Computed values

| crystal | space group | system | functional | remark | result |
|---|---|---|---|---|---|
| trigonal GaAl2Se3 | P-3 | - | r²SCAN+D4 | - | modulus of rigidity 16 GPa; Young's modulus E 41 GPa |
| Ba2SrO3 | Immm | Ba vacancy | hybrid DFT (HSE06) | further charges may be stable | trap level Et − Ev (-2/0) 0.50 eV; trap depth Ec − Et (-2/0) 3.05 eV |
| hexagonal LiY3SiS7 | P6_3 | - | DFT (r2SCAN) | - | calculated smallest direct gap 2.77 eV |
| Cs3RbAuI2Cl | Pm | - | HSE06+BSE | - | ground-state direct-exciton binding energy 1.433 eV |
| monoclinic K2MoO4 | C2/m | CB electrons | r²SCAN + spin-orbit coupling | - | Seebeck coefficient α for a doping density of 1e+18/cm³ at 900 K -795 μV K⁻¹; Seebeck coefficient α for a doping density of 1e+19/cm³ at 900 K -597 μV K⁻¹; Seebeck coefficient α for a doping density of 1e+20/cm³ at 900 K -399 μV K⁻¹; Seebeck coefficient α for a doping density of 1e+21/cm³ at 900 K -204 μV K⁻¹ |
| hexagonal LaYMg6 | P-6m2 | - | DFT (r2SCAN) | - | width of the energy range where the principal components of Re ε differ in sign 0.00 eV; absorptive part ε2 of the interband dielectric function averaged from 800 to 2500 nm 42 |
| monoclinic ordered LaSb0.25As0.5P0.25 | P2/m | - | r²SCAN+rVV10 | - | modulus of rigidity 41.9 GPa; Young's modulus E 104 GPa; Poisson's ratio 0.25; density ρ 5.87 g/cc; bulk modulus (K) 68.6 GPa; universal anisotropy factor AU 0.89 |
| PbSb2O6-type CaSb2O6 | P-31m | (2-1-12) surface | DFT (r2SCAN) | - | specific surface energy 1.16 J m⁻² |
| orthorhombic Cr5FeIr6 | Immm | - | DFT (r2SCAN) | - | Bader volume averaged over Cr sites 9.4 Å3; Bader volume averaged over Fe sites 9.8 Å3; Bader volume averaged over Ir sites 17.5 Å3 |
| tetragonal CsK2AsO4 | I-42m | at 2.5 GPa | DFT (r2SCAN) | - | calculated energy band gap 4.53 eV |
| tetragonal ordered AuBr0.5I0.5 | P-42_1m | at 0.5 GPa | r²SCAN+D3(BJ) | without LO-TO splitting | highest Γ-point phonon frequency 230 cm-1 |
| cubic Be13Si3B6C2 | I-43m | (100)-oriented surface | DFT (r2SCAN) | - | specific surface energy 3.23 J m⁻² |